Simulation summary

formula, theory, metal–substrate distance [angstrom]
Ga (010) on top of La₂O₃ (0001), r2SCAN+rVV10, 1.79
Ir (001) on top of HfSiO₄ (100), r2SCAN+rVV10, 1.93
Ti (0001) on top of NaCl (110), r2SCAN+rVV10, 2.01
Mo (110) on top of SrF₂ (111), r2SCAN+rVV10, 2.16